formula & symmetry & case & method & calculated width of the largest electronic gap close to E$_F$ [eV] & calculated energy gap between occupied and unoccupied states [eV] & net μ$_{spin}$ per cell [μ_B] & maximum atom-resolved spin moment [μ_B] \\
\hline
VBiO$_4$ & Pnna & Mo$_{\mathrm{V}}$ defect, 1 in 8 & HSE06 & 2.035 & 0.656 & 1 & 0.425 \\